MS1 run on Al1 Fe2 Mn1 Nb2 (space group Cmcm, no. 63) (remark: another spin order may be lower) finished: total magnetic moment = 4.10 μB per formula unit
DFT (r2SCAN) run on C14 WFe2 finished: M_tot per f.u. = 5.19 Bohr magnetons